Simulation summary

Calculations on K3H3Br2ClI3 (P1) with PBE0 (remark: doubtful: it includes the strain energy of another functional's geometry) yield an energy of mixing from KHClI and KHBrI in the Pm structure of 0.078 meV/atom.